Calculated properties

Calculations on rhombohedral Ca2 Cl6 In1 K1 [No. 146] with r²SCAN yield a conventional cell volume (hexagonal axes) of 892.7 Å³ and a number of formula units Z of 3.

Calculations on rhombohedral As1 Ga4 In3 P6 [No. 160] with r²SCAN yield a conventional cell volume (hexagonal axes) of 963.3 Å³ and a number of formula units Z of 3.

With r2SCAN+rVV10, we obtain for trigonal Sb3 Sc2 Si5 [No. 156] a conventional cell volume (Z = 2) of 473.6 Å³.

Calculations on HfSe4Br2Cl4 [P-1] with r2SCAN+rVV10 yield a conventional cell volume (Z = 1) of 320.4 Å³ and a volume per atom of 29.13 Å³.

With r²SCAN, we obtain for rhombohedral K1 S2 Sc1 [No. 166] a conventional cell volume (hexagonal axes, 12 atoms) of 276.0 Å³.

With GGA-PBEsol, we obtain for tetragonal Ba1 P2 Pd2 [No. 123] a conventional cell volume of 99.66 Å³ and a number of formula units Z of 1.

Calculations on rock-salt TaC with rev-vdW-DF2 yield a conventional cell volume of 88.88 Å³ and a number of atoms in the cell of 8.

Calculations on tetragonal Ge1 Hf3 O8 [No. 121] with r²SCAN yield a conventional cell volume of 259.4 Å³, a number of atoms in the cell of 24 and a volume per atom of 10.81 Å³.

With PET-OMat-S (machine-learned potential), we obtain for zinc-blende GaN [No. 216] a conventional cell volume of 94.06 Å³ and a number of atoms in the cell of 8.

Calculations on Nb3Mo2WRu3Ni3 [P-1] with r²SCAN yield a conventional cell volume of 171.4 Å³ and a number of atoms in the cell of 12.

Calculations on Ca3SiO [Pm-3m] with r²SCAN yield a conventional cell volume (Z = 1) of 104.3 Å³ and a volume per atom of 20.85 Å³.

With GFN1-xTB (tight binding), we obtain for Al5P2As3 [R3m] a conventional cell volume (hexagonal axes, 30 atoms) of 644.7 Å³.

With GGA-PBEsol, we obtain for orthorhombic Mn5 Ru1 [No. 38] a conventional cell volume of 130.5 Å³, a number of formula units Z of 2 and a volume per atom of 10.88 Å³.

Calculations on LiZrTe2 [P-3m1] with r2SCAN+rVV10 yield a conventional cell volume of 98.76 Å³, a number of formula units Z of 1 and a volume per atom of 24.69 Å³.

Calculations on Mn2Ir3Al [Cmmm] with r²SCAN yield a conventional cell volume of 165.4 Å³, a number of atoms in the cell of 12 and a volume per atom of 13.78 Å³.

Calculations on monoclinic As3 N1 Pd2 [No. 4] with PET-MAD-S 1.6 (machine-learned potential) yield a conventional cell volume of 196.4 Å³, a number of formula units Z of 2 and a volume per atom of 16.37 Å³.

With GGA-PBEsol, we obtain for YAgTe2 [P-421m] a conventional cell volume (8 atoms) of 224.0 Å³.

With PET-OMAD-S (machine-learned potential), we obtain for MgAuCl3 [R-3] a conventional cell volume (hexagonal axes, 30 atoms) of 723.8 Å³.

Calculations on tetragonal Bi1 In1 Pb1 Te4 [No. 119] with r²SCAN yield a conventional cell volume (14 atoms) of 497.5 Å³.

With r²SCAN, we obtain for tetragonal S2 Se2 Sn1 Zr1 [No. 81] a conventional cell volume of 376.2 Å³ and a number of atoms in the cell of 12.

With r2SCAN+rVV10, we obtain for tetragonal Na2 O1 Sr2 Te2 [No. 139] a conventional cell volume of 369.2 Å³ and a number of formula units Z of 2.

With GGA-PBEsol, we obtain for rutile NbO2 a conventional cell volume (6 atoms) of 69.93 Å³ and a volume per atom of 11.66 Å³.

With MACE-MPA-0 (machine-learned potential), we obtain for rhombohedral As1 Ga5 P3 Sb1 [No. 160] a conventional cell volume (hexagonal axes) of 690.5 Å³, a number of formula units Z of 3 and a volume per atom of 23.02 Å³.

With r²SCAN, we obtain for orthorhombic Ca1 Cu1 Ir1 [No. 74] a conventional cell volume of 204.4 Å³ and a number of atoms in the cell of 12.

With r²SCAN, we obtain for trigonal Ba3 O9 Pa1 Ti2 [No. 164] a conventional cell volume (Z = 1) of 213.2 Å³.

Calculations on Nb2WGe2 [P4/mbm] with r²SCAN yield a conventional cell volume (10 atoms) of 161.7 Å³.

With r2SCAN+rVV10, we obtain for monoclinic Cd1 Te3 [No. 15] a conventional cell volume (16 atoms) of 549.3 Å³ and a volume per atom of 34.33 Å³.

With r²SCAN, we obtain for chalcopyrite-type ZnSnSb2 a conventional cell volume of 505.1 Å³, a number of formula units Z of 4 and a volume per atom of 31.57 Å³.

Calculations on tetragonal Pd3 Sb4 Sr2 Zr1 [No. 115] with HISS yield a conventional cell volume of 243.5 Å³ and a number of formula units Z of 1.

Calculations on rhombohedral Nb1 O24 P6 Ti3 V2 [No. 146] with r2SCAN+U yield a conventional cell volume (hexagonal axes) of 1359 Å³, a number of formula units Z of 3 and a volume per atom of 12.58 Å³.

Calculations on (NO)(B2F7) [P1] with r2SCAN+rVV10 yield a conventional cell volume (11 atoms) of 131.9 Å³ and a volume per atom of 11.99 Å³.

With DFT-LDA, we obtain for orthorhombic Br2 Li5 N1 [No. 71] a conventional cell volume (16 atoms) of 257.3 Å³.